Within DFT-PBEsol, a neutral platinum vacancy (next to 1 Pt and 7 Sn) in Pt3Sn4 [R-3m, no. 166] (calculated in a cell of 28 atoms) is found to have an electronic DOS in a window of about ±0.4 eV centered on the Fermi energy of 0.371 states/eV per atom.
Within PBEsol+DMFT, PtNiO2 [R-3m, no. 166] (remark: not the ground state) is found to have a long-time d-shell moment in the paramagnet (maximum over sites) of 1.387 μ_B and a largest unscreened (instantaneous) d-shell local moment of 1.658 μ_B.
Within DFT-r2SCAN, NiSb3 [Im-3] is found to have a DOS(EF) of 0.63 per eV per atom.
LuNiPb [P-62m, no. 189] was studied in DFT-HSE06, where its volume equals 20.0 Å³ per atom.
Within DFT-r2SCAN, Pd4Au2Bi3 [C2/m, no. 12] is found to have a distance between the nearest palladium and bismuth atoms of 2.75 Å and a distance between the nearest palladium and gold atoms of 2.78 Å.
Within r²SCAN+rVV10, BaAuF [Cmcm, no. 63] is found to have a σ_abs/V for a small spherical nanoparticle in water at λ = 400–700 nm of 4.7 μm²/μm³ and a σ_abs/V for a small spherical nanoparticle in water at λ = 700–1350 nm of 0.32 μm²/μm³.
Within DFT (LDA), ScPdP [F-43m, no. 216] is found to have a minimum optical phonon frequency ω_min at the Γ point (imaginary modes negative) of 236.9 cm^-1.
CsAgAmTe3 [Cmcm] was studied in r²SCAN+rVV10, where its volume equals 35.8 Å³ per atom.
C8H7N3O3S [P-1, no. 2] was studied in r²SCAN+rVV10, where its number of 2p electrons per carbon atom in filled states equals 2.8, its VBM-referenced center of mass of the occupied C 2p partial DOS equals -4.45 eV, its number of 1s electrons per hydrogen atom in filled states equals 0.7, its VBM-referenced center of mass of the occupied H 1s partial DOS equals -4.98 eV, its number of 2p electrons per oxygen atom in filled states equals 4.7 and its VBM-referenced center of mass of the occupied O 2p partial DOS equals -3.46 eV.
Within r²SCAN with spin–orbit coupling, electron transport in CuPtRhS4 [Imma, no. 74] (remark: The undoped crystal's own electrons and holes change the coefficient by 10 μV/K or more up to 10¹⁸ per cm³ at 600 K and up to 10¹⁹ at 900 K, and the second set's often at heavier doping and lower temperature too. Those values hang on the gap, and on giving electrons and holes the same relaxation time. r2SCAN usually makes a gap too narrow. HSE06 gives these bands a gap of 1.32 eV) is found to have a thermopower S with 1e+18 carriers/cm³ at 900 K of -328 uV/K, a thermopower S with 1e+19 carriers/cm³ at 900 K of -376 uV/K, a thermopower S with 1e+20 carriers/cm³ at 900 K of -308 uV/K and a thermopower S with 1e+21 carriers/cm³ at 900 K of -140 uV/K.
PdAu6In2 [C2/m, no. 12] was studied in DFT-r2SCAN, where its stiffness coefficient c11 equals 140 GPa, its stiffness coefficient c12 equals 121 GPa, its stiffness coefficient c13 equals 120 GPa, its stiffness coefficient c22 equals 162 GPa, its stiffness coefficient c23 equals 138 GPa and its stiffness coefficient c33 equals 173 GPa.
Within r²SCAN with spin–orbit coupling, electron transport in antiperovskite Sr3PbO [Pm-3m, no. 221] (remark: The undoped crystal's own electrons and holes change the coefficient by 10 μV/K or more up to 10¹⁹ per cm³ at 300 K, up to 10²⁰ at 600 K and up to 10²⁰ at 900 K, and the second set's often at heavier doping and lower temperature too. Those values, of which some even have their sign reversed, hang on the gap, and on giving electrons and holes the same relaxation time. r2SCAN usually makes a gap too narrow. HSE06 gives these bands a gap of 0.02 eV) is found to have a thermopower S with 1e+18 carriers/cm³ at 900 K of 29 uV/K, a thermopower S with 1e+19 carriers/cm³ at 900 K of 6 uV/K, a thermopower S with 1e+20 carriers/cm³ at 900 K of -115 uV/K and a thermopower S with 1e+21 carriers/cm³ at 900 K of -72 uV/K.
Within r²SCAN+rVV10, BaAg2AsTe4 [I222, no. 23] is found to have an avg. Bader vol. (Ag) of 23.6 Å³, an avg. Bader vol. (Ba) of 28.4 Å³, an avg. Bader vol. (As) of 22.8 Å³ and an avg. Bader vol. (Te) of 39.4 Å³.
Cu2CdSnSSe3 [Cm, no. 8] (+3% strain applied along the [010] axis) was studied in DFT (LDA), where its minimum optical phonon frequency ω_min at the Γ point (imaginary modes negative) equals 50.55 cm^-1.
PdAuIn [Imma] was studied in DFT-r2SCAN, where its minimum optical phonon frequency ω_min at the Γ point (imaginary modes negative) equals 30.01 cm^-1.
LaNiRuP2 [I-4m2, no. 119] was studied in DFT-r2SCAN, where its number of 4d electrons per ruthenium atom in filled states equals 7.4, its occupied Ru 4d band center relative to the Fermi level equals -3.46 eV, its number of 3p electrons per phosphorus atom in filled states equals 3.5 and its occupied P 3p band center relative to the Fermi level equals -4.55 eV.